DFT results

Calculations on C<sub>11</sub>H<sub>10</sub>N<sub>2</sub>O<sub>3</sub> [P2<sub>1</sub>/m] with r²SCAN+rVV10 yield an n-type DOS effective mass of 7.2 m_0, an electron effective density of states (Nc) at 300 K of 4.9e+20 per cm³, an energy of the next conduction band above the lowest one of 0.00 eV, a hole effective mass of 36 m_0, an effective hole mass for density of states calculations of 15 m_0 and an effective density of states in the valence band at 300 K of 1.5e+21 per cm³. With r²SCAN+rVV10, we obtain for K3Cu3Nb2S8 [C2/c] an n-type DOS effective mass of 5.7 m_0, an electron effective density of states (Nc) at 300 K of 3.5e+20 per cm³, an energy of the next conduction band above the lowest one of 0.00 eV, a hole effective mass of 2.8 m_0, an effective hole mass for density of states calculations of 5.4 m_0 and an effective density of states in the valence band at 300 K of 3.2e+20 per cm³. With DFT-r2SCAN, we obtain for wurtzite AlN [P6<sub>3</sub>mc] an n-type DOS effective mass of 0.31 m_0, an electron effective density of states (Nc) at 300 K of 4.3e+18 per cm³, an energy of the next conduction band above the lowest one of 2.56 eV, a hole effective mass of 1.0 m_0, an effective hole mass for density of states calculations of 1.8 m_0 and an effective density of states in the valence band at 300 K of 5.9e+19 per cm³. Calculations on Sr3CaCu2O6 [Cm] with DFT-r2SCAN yield an n-type DOS effective mass of 5.3 m_0, an electron effective density of states (Nc) at 300 K of 3e+20 per cm³, an energy offset of the next same-spin conduction band of 0.11 eV, a hole effective mass of 0.82 m_0, an effective hole mass for density of states calculations of 4.6 m_0 and an effective density of states in the valence band at 300 K of 2.5e+20 per cm³. With r²SCAN+rVV10, we obtain for Rb3Bi2NpTe6 [C2/m] an n-type DOS effective mass of 1.1 m_0, an electron effective density of states (Nc) at 300 K of 3e+19 per cm³, an energy offset of the next same-spin conduction band of 0.19 eV, a hole effective mass of 15 m_0, an effective hole mass for density of states calculations of 7.4 m_0 and an effective density of states in the valence band at 300 K of 5e+20 per cm³. Calculations on F<sub>6</sub>InNi [P-1] with r²SCAN+U yield an n-type DOS effective mass of 7.3 m_0, an electron effective density of states (Nc) at 300 K of 5e+20 per cm³, an energy offset of the next same-spin conduction band of 4.82 eV, a separation between E<sub>c</sub>↑ and E<sub>c</sub>↓ of 1.50 eV, a hole effective mass of 2.4 m_0 and an effective hole mass for density of states calculations of 1.8 m_0. Calculations on Ag<sub>3</sub>Cd<sub>2</sub>O<sub>6</sub>Pu [C2/m] with DFT-r2SCAN yield an n-type DOS effective mass of 19 m_0, an electron effective density of states (Nc) at 300 K of 2.1e+21 per cm³, an energy offset of the next same-spin conduction band of 0.34 eV, a hole effective mass of 1.8 m_0, an effective hole mass for density of states calculations of 2.1 m_0 and an effective density of states in the valence band at 300 K of 7.8e+19 per cm³. Calculations on BeKS<sub>4</sub>U [P2<sub>1</sub>/m] with DFT-r2SCAN yield an n-type DOS effective mass of 4.8 m_0, an electron effective density of states (Nc) at 300 K of 2.6e+20 per cm³, an energy offset of the next same-spin conduction band of 0.27 eV, a hole effective mass of 0.37 m_0, an effective hole mass for density of states calculations of 0.66 m_0 and an effective density of states in the valence band at 300 K of 1.3e+19 per cm³.